Simulation summary

[r²SCAN+rVV10] Sc2Te5O13 (P-1), at 600 K: median MFP of heat-carrying phonons = 14 nm, median vg (heat carriers) = 2.4 km s⁻¹, median phonon lifetime (heat-carrying modes) = 5.1 ps
[r²SCAN+rVV10] Ba3LaScS6 (R-3c), at 300 K: median MFP of heat-carrying phonons = 37 nm, median vg (heat carriers) = 2.5 km s⁻¹, median phonon lifetime (heat-carrying modes) = 15 ps